DFT results

crystal, space group, system, method, best focus (BF) difference between two pitches on the photomask [nm], dense L/S contrast of the mask [%]
Ba2Fe4OS5, Pmc21, gap: HSE06, "Meep, on r2SCAN with the gap of HSE06", 10.4, 100